First-principles data

Cd2AsBr in P3m1 | MACE-MPA-0 (machine-learned potential) | cell volume (4 atoms) 132.9 Å³